Calculated properties

Formula, Space group, Theory, Result
Sc2HfZr2Co2, P1, PET-OMat-S (machine-learned potential), unit cell volume (Z = 2) 273.1 Å³
NaAuO (sodium gold oxide), No. 139, r²SCAN, volume of the conventional unit cell 404.4 Å³; number of formula units Z 8; volume per atom 16.85 Å³
Zr19N20 (zirconium nitride), No. 164, r²SCAN, unit cell volume 474.6 Å³; number of formula units Z 1
Sb2Se2Te, No. 160, optB88-vdW, volume of the conventional unit cell (hexagonal axes) 456.2 Å³; number of formula units Z 3; volume per atom 30.41 Å³